Crystal & Space group & Case & Method & Remark & Result \\
\hline
Co$_{4}$SiGe$_{3}$ & Cm, monoclinic & - & BEEF-vdW & - & ΔE$_{f}$ -0.2 eV per atom \\
In-Bi compound InBi & P4/nmm, tetragonal & +2.4% biaxial strain parallel to (001) & LDA & doubtful & density of states within about 0.2 eV of the Fermi energy 0.365 states/eV per atom; elastic strain energy 6.314 meV/atom \\
cesium bismuth oxide CsBiO$_{2}$ & C2/c, monoclinic & hole transport & r²SCAN + SOC & - & Seebeck coefficient at room temperature and a carrier concentration of 1e+18 cm⁻³ 697 uV/K; Seebeck coefficient at room temperature and a carrier concentration of 1e+19 cm⁻³ 499 uV/K; Seebeck coefficient at room temperature and a carrier concentration of 1e+20 cm⁻³ 303 uV/K; Seebeck coefficient at room temperature and a carrier concentration of 1e+21 cm⁻³ 125 uV/K \\
Cs$_{2}$Cu$_{2}$SSe & Amm2, orthorhombic & - & PET-MAD-S 1.6 (machine-learned potential) & - & mean atomic volume 35 Å^3/atom \\